[r2SCAN] KZn4P3 [R-3m] (remark: has imaginary modes; without LO-TO splitting): top zone-centre optical mode = 328 cm^-1
[PBEsol] Mn3Co [Pm-3m] (remark: doubtful; without LO-TO splitting): top zone-centre optical mode = 225 cm^-1
[PBEsol] Nb₂MgSi₂ [P4/mbm, No. 127] (remark: without LO-TO splitting): top zone-centre optical mode = 457 cm^-1
[PBEsol] ZrBaN₂ [P4/nmm, No. 129], at 16 GPa (remark: without LO-TO splitting): top zone-centre optical mode = 772 cm^-1